rorisite (CaClF) (P4/nmm, no. 129); r²SCAN; strongest infrared line wavenumber 252 cm⁻¹; intensity of the strongest infrared line 403 km/mol; total integrated IR intensity 851 km/mol; highest polar LO phonon frequency 440 cm⁻¹
NbS2 (R-3m, no. 166), (0001) in-plane biaxial strain of -0.5%; rVV10; lowest ω_opt(Γ) (< 0 if imaginary) 205.3 cm⁻¹
CaCu5-type YCo5, (10-11) surface plane, terminated by YCo2 over Co; r²SCAN; work function φ 3.36 eV
RbPuS4 (P4/nbm, no. 125); r²SCAN; Pu local moment 4.75 μ_B
ZnGa2GeN4 (I-42m, no. 121), Tm-for-Zn substitution, Δμ from equilibrium with the host's decomposition products; r²SCAN with HSE06 band edges; defect formation energy E^f for a mid-gap Fermi level 1.23 eV
DyIrGe (Pnma); r²SCAN; reflectivity at 450 nm 41 %; reflectivity at 550 nm 42 %; reflectivity at 633 nm 41 %; reflectivity at 650 nm 43 %
Sr3WO6 (P21/c, no. 14); GW (G0W0 from r²SCAN); calculated largest energy gap near the Fermi level 4.988 eV; calculated HOMO-LUMO gap 4.988 eV
LiMgAuSn (F-43m); r²SCAN; bulk modulus 71 GPa
MnGe2 (I4/mcm, no. 140); r²SCAN; Im ε_inter at ħω = 3 eV 25; Im ε_inter at ħω = 5 eV 13
CdPdRh2O6 (Cmmm); r²SCAN; partial DOS of Cd 4d states at EF per eV and Cd atom 0.021; partial DOS of Pd 4d states at EF per eV and Pd atom 0.49; partial DOS of Rh 4d states at EF per eV and Rh atom 1.04; partial DOS of O 2p states at EF per eV and O atom 0.28
Pt2Bi2Te (P21/m); r²SCAN+rVV10; hyperbolic spectral bandwidth Δ(ħω) 0.00 eV; mean ε2 over 800–2500 nm (interband only, no Drude term) 46
LiCdPTe4 (I-4, no. 82); BEEF-vdW (remark: doubtful: the result may have an error that comes from the set-up or the analysis); lowest ω_opt(Γ) (< 0 if imaginary) -41.95 cm⁻¹